The 99Ru Mössbauer spectrum of V3Mn2Ru in P4/mmm was studied in DFT (r2SCAN), where its isomer shift against Ru metal (Ru) equals 0.09 mm/s, its quadrupole coupling (Ru) equals 0.18 mm/s, its field gradient Vzz (Ru) equals 2.33 ×10²¹ V/m² and its field gradient's asymmetry (Ru) equals 0.00.
Within r2SCAN+rVV10, the Mössbauer hyperfine parameters of 99Ru in monoclinic C10H9BrRu in No. 11 is found to have an isomer shift against Ru metal (Ru) of -0.60 mm/s, a quadrupole coupling (Ru) of 0.94 mm/s, a field gradient Vzz (Ru) of 12.2 ×10²¹ V/m² and a field gradient's asymmetry (Ru) of 0.04.